DFT results

formula & space group & method & remark & result \\
\hline
intermetallic MnFeCo₆ & I4/mmm & GGA-PBEsol & doubtful & ρ 9.254 g/cm^3; nearest-neighbor distance averaged over all atoms 2.439 Å \\
LiMg₂Ni₄AlO₈ & I4/mmm & r2SCAN+U & - & ρ 5.16 g/cm^3; decomposition energy ΔEd (compound minus competing phases) 4 meV/atom \\
K2NiF4-type SrLaCoO₄ & I4mm & r2SCAN+U & - & ρ 6.53 g/cm^3 \\